With r²SCAN+U+rVV10, we obtain for monoclinic NaTlFe2Cl8 in C2/m, monoclinic a total magnetic moment per atom of 0.00 μB/atom.

Calculations on nitrogen replacing sulfur in orthorhombic Ag2CdGeS4 in Pmn21, orthorhombic (site 2a at 0 0.38 0.87, in the growth that favours it most) with r²SCAN with HSE06 band edges yield a formation energy at the VBM for charge state +1 of 3.47 eV, a formation energy at the VBM for charge state 0 of 3.07 eV and a formation energy at the VBM for charge state -1 of 3.87 eV.

With hybrid DFT (HSE06), we obtain for monoclinic Tl5USe5 in C2/m, monoclinic a computed Eg of 1.54 eV.

Calculations on orthorhombic RuWCN in Pmn21, orthorhombic with DFT (PBEsol) yield a minimum optical phonon frequency ω_min at the Γ point (imaginary modes negative) of 111.2 cm⁻¹.

Calculations on a vacant silicon site in monoclinic Tl4SiS4 in Cc, monoclinic with r²SCAN+rVV10 with HSE06 band edges (remark: further charges may be stable) yield a ZPL (e⁻ capture at q = +2) of 1.56 eV and a relaxation energy for electron capture in charge state +2 of 1.11 eV.

With DFT (r2SCAN), we obtain for YCuGe3 in P2/m a worst-axis resistivity scaling figure of merit ρ0 × λ of 61.1 ×10⁻¹⁶ Ω m².

With DFT (r2SCAN), we obtain for triclinic Cu3Nb2O8 in P-1, triclinic a conduction-band effective mass 28° off the bc-plane normal of 3.5 m_0, an electron effective mass in a direction tilted 32 degrees from the c axis of 10 m_0 and an electron effective mass at 44° from the b axis of 47 m_0.

Calculations on triclinic RbCoNpN3 in P-1, triclinic with DFT (r2SCAN) yield an average Bader volume of Rb of 26.6 Å³, an average Bader volume of Co of 10.4 Å³, an average Bader volume of Np of 17.1 Å³ and an average Bader volume of N of 16.2 Å³.

With r²SCAN+rVV10, we obtain for orthorhombic RbEuSiS4 in P212121, orthorhombic a C44 of 11.3 GPa, a C55 of 7.0 GPa and a C66 of 15.3 GPa.

With r²SCAN+rVV10 with HSE06 band edges, we obtain for Sb(0001) on thortveitite-structured Sc2Si2O7(110) an Ec − EF at the interface of 2.12 eV.

With r²SCAN+DMFT at 600 K with a fixed double counting, paramagnetic, we obtain for gamma′-Fe3PtN (double counting: fixed, bands: r2scan, kelvin: 600) a paramagnetic DMFT band gap of 0.0 eV, a max. long-lived local moment mz (DMFT, PM phase) of 1.72 μB and a largest instantaneous local magnetic moment along one axis from DMFT of 2.36 μB.

Calculations on cubic MnGa4 in Im-3m, cubic with DFT (LDA) yield an E_form of -0.19 eV per atom.

Calculations on trigonal CsLiSnCl6 in P312, trigonal with MACE-MPA-0+D3(BJ) (machine-learned potential) yield a C44 of 6.92 GPa, a Poisson's ratio (Hill) of 0.306, a longitudinal sound velocity vl (polycrystalline) of 2.904 km/s, a transverse wave speed cT in a polycrystalline solid of 1.535 km/s and a Debye temperature from elastic constants of 161.1 K.

With DFT (r2SCAN), we obtain for orthorhombic Y3Sc2Ag3 in Immm, orthorhombic a spectral extent of optical hyperbolicity of 0.00 eV and a mean ε2 over 800–2500 nm (interband only, no Drude term) of 36.

Calculations on electrons in HfZr2Se6 in P-3m1 with HSE06 with spin–orbit coupling yield a thermopower at 600 K for a doping level of 1e+18 cm⁻³ of -659 μV K⁻¹, a thermopower at 600 K for a doping level of 1e+19 cm⁻³ of -464 μV K⁻¹, a thermopower at 600 K for a doping level of 1e+20 cm⁻³ of -270 μV K⁻¹ and a thermopower at 600 K for a doping level of 1e+21 cm⁻³ of -107 μV K⁻¹.

With DFT (r2SCAN), we obtain for Ti8CuAg3 in P4/mmm an electronic DOS at the Fermi energy of 0.55 per eV per atom.

Calculations on monoclinic CsNa2HgF6 in C2/m, monoclinic with DFT (r2SCAN) yield an effective hole mass 7° away from the [101] direction of 3.4 m_0 and an effective hole mass 13° away from the [10−1] direction of 46 m_0.

With DFT (r2SCAN), we obtain for MnPd2Al6 in I4/mmm (remark: the magnetic order is undecided) a total magnetic moment per atom of 0.00 μB/atom.

Calculations on Sn3AsSe2 in C2/c with r²SCAN+rVV10 yield a ⟨q_Bader⟩(Sn) of 0.85 e, a ⟨q_Bader⟩(As) of -0.81 e and a ⟨q_Bader⟩(Se) of -0.87 e.

With DFT (r2SCAN), we obtain for tetragonal HfPd2Ag in I4/mmm, tetragonal a minimum optical phonon frequency ω_min at the Γ point (imaginary modes negative) of 108.9 cm⁻¹.

With r²SCAN+rVV10, we obtain for monoclinic K3PtP2 in C2/c, monoclinic an imaginary dielectric function ε2 (interband only) at 0.5 eV of 0.25, an imaginary dielectric function ε2 (interband only) at 0.75 eV of 0.07, an imaginary dielectric function ε2 (interband only) at 1 eV of 0.46, an imaginary dielectric function ε2 (interband only) at 1.25 eV of 0.90, an imaginary dielectric function ε2 (interband only) at 1.5 eV of 1.5 and an imaginary dielectric function ε2 (interband only) at 2 eV of 5.2.

Calculations on tetragonal Nb2Ir2InSb in I-42d, tetragonal with DFT (r2SCAN) yield a B/G ratio of 2.47, a longitudinal wave velocity of 5.02 km/s, a shear wave velocity of 2.58 km/s, a mean sound velocity vm of 2.89 km/s, a Debye temperature of 317 K and a minimum phonon thermal conductivity of 0.77 W/mK.

With hybrid DFT (HSE06), we obtain for O vacancy in Ba2InTaO6 in Fm-3m (remark: further charges may be stable) a (+/2+) double donor level above the valence band of 3.01 eV, a (+/2+) double donor level below the conduction band of 2.87 eV, a (0/+) donor level above the valence band of 3.03 eV, a (0/+) donor level below the conduction band of 2.85 eV, a (-/0) acceptor level above the valence band of 5.08 eV and a (-/0) acceptor level below the conduction band of 0.80 eV.

Calculations on amorphous Hf75Lu25 oxide with r²SCAN+rVV10 (remark: a learned potential made the glass) yield a Cahill-Pohl minimum thermal conductivity at room temperature of 0.86 W/mK, a high-temperature k_min from the Cahill model of 0.94 W/mK, a longitudinal wave velocity of 4.47 km/s and a transverse acoustic velocity of 2.36 km/s.